DFT results

formula	space group	case	experiment	method	ΔHf [eV per atom]
copper gallium telluride Cu2Ga4Te7	C2, #5	-	-	r2SCAN+rVV10	-0.3
Lu2NbO5(OH)	P-1, #2	NSP calculation	-	r2SCAN	-3.2
CsCl-type LuHg	Pm-3m	-	-	r2SCAN	-0.5
scandium titanium sulfide ScTi3S6	R-3, #148	-	-	r2SCAN	-1.7
Cs2Se3S2	Cm, #8	-	-	r2SCAN+rVV10	-0.7
ZrSiTe	P4/nmm, #129	-	-	r2SCAN+rVV10	-0.9
cerium titanium boride CeTiB4	Cmmm, #65	-	-	r2SCAN	-0.7
calcium manganese nitride CaMn2N2	Immm, #71	-	-	r2SCAN	-0.8
wurtzite GaAs	P63mc, #186	-	GaAs (zincblende, F-43m): formation enthalpy -74 kJ/mol, or -0.383 eV/atom	HSE06	-0.4
scandium phosphide ScP2	P6/mmm, #191	-	-	PBE	-0.5
Ba4SbTe2F7	R3m	-	-	HSE06+D3	-3.2
Zn2PCl	Pmc21, #26	-	-	r2SCAN+rVV10	-0.7
CaSbBr	P4/nmm, #129	-	-	r2SCAN+rVV10	-1.5
Ta-W-Cu compound TaWCu2	Fm-3m, #225	-	-	PET-MAD-S 1.6 (machine-learned potential)	0.5
Mg-Bi compound Mg7Bi	P-6m2, #187	-	-	r2SCAN	0.0
lithium yttrium iridium iodide LiY3Ir2I2	R-3m, #166	-	-	r2SCAN+rVV10	-1.0
bismuth manganese oxide BiMnO3	R3c, #161	-	-	r2SCAN+rVV10	-1.7
Sr-Ca-Ag compound SrCaAg	Cmcm, #63	-	-	r2SCAN	-0.2
strontium manganese oxide SrMn3O4	Pmn21, #31	-	-	r2SCAN+U	-2.2
Ca-Pb compound Ca2Pb	Fm-3m, #225	-	Ca2Pb (Pnma): formation enthalpy -51.5 kcal/mol (298 K)	WC	-0.6
IrSiS	Pc	-	-	r2SCAN+rVV10	-0.7
Mg2PI	R-3m, #166	-	-	r2SCAN	-0.9
InGaS2	R3m	-	-	rev-vdW-DF2	-0.6
Ir3TeBr7	R3m, #160	-	-	r2SCAN+rVV10	-0.3